Simulation summary

Compound, Space group, Case, Method, Remark, Result
Cd3ZnO4, Pmn21, "(100) surface, ending in CdZnO2 over O, from the bulk band edges", r2SCAN, -, surface electron affinity 5.90 eV
tetragonal Ag1 Te2 Y1, No. 113, -, r2SCAN, -, hole Fröhlich polaron binding energy 16 meV; electron polaron binding energy (Fröhlich model) 16 meV
rhombohedral Be2 S5 Zn3, No. 160, at p = 5 GPa, r2SCAN, -, a-axis lattice constant 3.598 angstrom; c-axis length 44.48 angstrom; ρ_calc 3.742 g cm⁻³; mean distance to the closest neighbouring atom 2.170 angstrom; minimum distance from Zn to its nearest neighbors 2.253 angstrom; maximum first-shell bond length around zinc 2.280 angstrom
film of BaF2(111) [Fm-3m] on SiGe(110) [F-43m], -, -, r2SCAN+rVV10, -, separation work 0.737 J m⁻²; shortest nearest-neighbour distance across the interface 1.69 angstrom; interface dipole potential -1.77 eV
monoclinic C10H16Cl3N5Os, No. 15, -, r2SCAN+rVV10, -, E_coh with spin-orbit coupling 4.47 eV per atom
CuBr(110) [F-43m]/ZnGeAs2(110) [I-42d], -, -, r2SCAN+rVV10, this method missed its lab check, valence band lineup (CuBr measured from ZnGeAs2) 0.19 eV; conduction band lineup (CuBr measured from ZnGeAs2) 0.46 eV
orthorhombic Cs1 O6 Pt1 U1, No. 74, -, r2SCAN, -, electron occupation of the 5f subshell per uranium atom 2.5; DOS-weighted average of E − E_F over occupied U 5f states -2.18 eV; electron occupation of the 2p subshell per oxygen atom 4.6; DOS-weighted average of E − E_F over occupied O 2p states -2.71 eV
FePd2Pt, P4/mmm, -, r2SCAN, -, imaginary part of the interband dielectric function at 3 eV 12; imaginary part of the interband dielectric function at 5 eV 5.2
monoclinic Ag1 Ca2, No. 12, -, r2SCAN, -, electric field gradient V_zz at Ag 4.27 ×10²¹ V/m²; asymmetry parameter of the electric field gradient at Ag 0.52
orthorhombic ordered In0.5Ga0.5P, No. 65, at p = 1.5 GPa, r2SCAN, -, softest optical mode frequency at q = 0 (negative if unstable) 15.80 1/cm; average electronic part of the relative permittivity 8.865; directionally averaged long-wavelength refractive index 2.977
ZrVGe, P4/nmm, -, r2SCAN, -, mean Bader effective charge Q_B of Zr 1.29 e; mean Bader effective charge Q_B of V 0.53 e; mean Bader effective charge Q_B of Ge -1.82 e
Fr2CaAt4, I4/mmm, -, HSE06, -, calculated smallest valence-to-conduction band separation at the same k-point 3.78 eV; calculated E_g^SOC 2.83 eV; calculated lowest direct energy gap with spin–orbit effects 2.83 eV
HfGe2O6, C2/c, holes, r2SCAN with spin–orbit coupling, -, thermopower S with 1e+18 carriers/cm³ at 600 K 773 μV K⁻¹; thermopower S with 1e+19 carriers/cm³ at 600 K 575 μV K⁻¹; thermopower S with 1e+20 carriers/cm³ at 600 K 377 μV K⁻¹; thermopower S with 1e+21 carriers/cm³ at 600 K 186 μV K⁻¹
cubic La3 O12 Sc5, No. 230, -, r2SCAN, -, energy of the self-trapped hole level above the valence band maximum 1.46 eV; self-trapping energy E_ST of a hole 0.372 eV
tetragonal Ag1 Cd1 Ga1 S4 Zn1, No. 82, -, r2SCAN+rVV10, -, ρ_calc 4.65 g cm⁻³; signed distance to the hull of all other phases (positive above) 2 meV per atom; cohesive energy E_c 3.44 eV per atom
trigonal Cu2 Li1 P2 Y1, No. 164, -, r2SCAN, -, E_f -0.91 eV per atom
Pb3SiO5, P21, -, r2SCAN, -, modulus of rigidity 29 GPa; elastic modulus 68 GPa
BaHfZnAs3, P21/m, -, r2SCAN+rVV10, -, ω_p 2.43 eV; RMS Fermi velocity 3.76 ×10⁵ m/s; figure of merit ρ_0λ 35.2 ×10⁻¹⁶ Ω m²; lowest Drude plasma frequency 1.48 eV; maximum plasma frequency 3.13 eV; resistivity × MFP along the best axis 23.0 ×10⁻¹⁶ Ω m²
amorphous Si35.6Ca4.4O28.8N31.2, -, -, r2SCAN+rVV10, a learned potential made the glass, high-frequency relative permittivity (ε_∞) 3.24; static dielectric constant 7.46
monoclinic C4H3KN2O4, No. 15, "(100) slab, top layer OH, then O, from the bulk band edges", HSE06, -, surface electron affinity 2.65 eV
tetragonal In1 La2 Ni4 Sn3, No. 115, -, r2SCAN, -, ε_1 at 633 nm -1.6; imaginary part of the dielectric constant at a wavelength of 633 nm 13
TiRuTe, F-43m, -, r2SCAN, -, "bulk/shear modulus ratio 2.67; longitudinal wave velocity 5.42 km s⁻¹; transverse sound velocity 2.71 km s⁻¹; average speed of sound 3.04 km s⁻¹; Debye temperature θ_D 340 K; κ_ph,min 0.85 W/m-K"
ZnAl2B28, P1, -, r2SCAN shifted to the HSE06 gap, -, long-wavelength index of refraction 3.08; high-frequency relative permittivity 9.47; n(589 nm) 3.37; Δn (long-wavelength limit) 0.102; 589 nm birefringence 0.118; absorption threshold for vertical transitions at α = 1 μm⁻¹ 1.67 eV
rhombohedral Ba1 Rh1 Zn2, No. 166, -, r2SCAN, -, mean Bader effective charge Q_B of Ba 1.22 e; mean Bader effective charge Q_B of Rh -1.08 e; mean Bader effective charge Q_B of Zn -0.07 e
triclinic Cl8 H2 Np1 Tl1, No. 2, -, r2SCAN+rVV10 shifted to the HSE06 gap, -, calculated excess of the optical onset over the energy gap 0.18 eV; absorption threshold for vertical transitions at α = 10 μm⁻¹ 3.58 eV; direct absorption coefficient at 589 nm 0.00 per μm; η_max of an ideal 0.5 μm thick solar cell (direct transitions only) 3.4 %
alpha-MgH2, P42/mnm, -, HSE06, -, calculated band-gap energy 4.85 eV
pyrite-type MgSe2, -, temperature: 600 K, r2SCAN, -, frequency at 50% cumulative lattice thermal conductivity 64 1/cm; frequency at 90% cumulative lattice thermal conductivity 104 1/cm
orthorhombic Cu3 K2 S5 U1, No. 63, -, r2SCAN, -, mean Bader effective charge Q_B of K 0.83 e; mean Bader effective charge Q_B of Cu 0.50 e; mean Bader effective charge Q_B of U 2.09 e; mean Bader effective charge Q_B of S -1.05 e
Y3Sn4, Cmcm, "neutral Y vacancy, site 4c at 0 0.06 0.25, Y-rich", r2SCAN, -, defect formation energy 3.25 eV
tetragonal Ba1 Ca1 Mn2 O5, No. 123, -, HSE06, -, calculated band-gap energy 2.96 eV
Bi(0001) on TiO2(101) (rutile structure), -, -, r2SCAN+rVV10, this method failed a lab check: a work of adhesion's change between two substrates, ideal work of separation (W_sep) 0.33 J m⁻²; W_adh (upper limit 2 × metal surface energy) 0.33 J m⁻²; contact angle θ 86 degrees
hexagonal B1 Co6, No. 194, -, r2SCAN, -, ρ_calc 8.71 g cm⁻³; signed distance to the hull of all other phases (positive above) 113 meV per atom; cohesive energy E_c 4.90 eV per atom; DOS at the Fermi level 0.44 per eV per atom